cubic pyrochlore silver antimonate by rev-vdW-DF2 -> unit cell volume 1114 Å³, number of atoms in the cell 80
MgHg5S3Se3 (No. 156) by HSE06 -> unit cell volume (Z = 1) 325.4 Å³